Computed values

monoclinic rubidium lanthanum bismuth sulfide Rb2LaBiS4 (space group P2/m) | SevenNet-l3i5 (machine-learned potential) | Voigt–Reuss–Hill shear modulus 19.36 GPa | modulus of elasticity (Hill average) 49.43 GPa | Hill-averaged Poisson ratio 0.276 | polycrystalline longitudinal elastic wave velocity v_l 3.756 km s⁻¹ | isotropic aggregate V_S 2.088 km s⁻¹ | Debye temperature from elastic constants 222.2 K